First-principles data

r²SCAN gives Zr<sub>5</sub>Mg<sub>2</sub>O<sub>12</sub> (space group No. 2) a bulk modulus of 184 GPa.

PET-OMat-S+D3(BJ) (machine-learned potential) gives AlScCl<sub>6</sub> (space group No. 146) a bulk modulus of 19 GPa.